{"formula": "Ni₂(SeO₃)(SeO₄)", "sg": "Cm", "xc": "r2SCAN+U+rVV10", "in-plane electron effective mass [m0]": 6.1, "conduction-band density-of-states effective mass [m0]": 6.9, "effective density of states in the conduction band at 300 K [cm⁻³]": 4.5e+20, "energy separation to the next conduction band of the same spin [eV]": 0.21, "mh* [m0]": 6.3, "in-plane hole mass [m0]": 6.4}
{"formula": "LaHP₂O₇·3H₂O", "sg": "Aea2", "xc": "r2SCAN+rVV10", "in-plane electron effective mass [m0]": 12, "conduction-band density-of-states effective mass [m0]": 4.9, "effective density of states in the conduction band at 300 K [cm⁻³]": 2.7e+20, "energy separation to the next conduction band [eV]": 0.00, "mh* [m0]": 2.8, "in-plane hole mass [m0]": 1.9}
{"formula": "Ca(XeF₂)₄(AsF₆)₂", "sg": "P2₁", "xc": "r2SCAN+rVV10", "in-plane electron effective mass [m0]": 1.9, "conduction-band density-of-states effective mass [m0]": 2.3, "effective density of states in the conduction band at 300 K [cm⁻³]": 8.9e+19, "energy separation to the next conduction band [eV]": 0.00, "mh* [m0]": 47, "hole DOS effective mass [m0]": 18}
{"formula": "Cd(O₂)Cl₂", "sg": "C2/m", "xc": "r2SCAN+rVV10", "in-plane electron effective mass [m0]": 6.9, "conduction-band density-of-states effective mass [m0]": 9.9, "effective density of states in the conduction band at 300 K [cm⁻³]": 7.9e+20, "energy separation to the next conduction band of the same spin [eV]": 0.03, "mh* [m0]": 25, "in-plane hole mass [m0]": 17}
{"formula": "herzenbergite (SnS)", "xc": "r2SCAN+rVV10", "in-plane electron effective mass [m0]": 0.20, "conduction-band density-of-states effective mass [m0]": 0.31, "effective density of states in the conduction band at 300 K [cm⁻³]": 4.4e+18, "energy separation to the next conduction band [eV]": 0.00, "mh* [m0]": 0.26, "in-plane hole mass [m0]": 0.26, "measured": "hole mass 0.95 m_e (orthorhombic, density-of-states)"}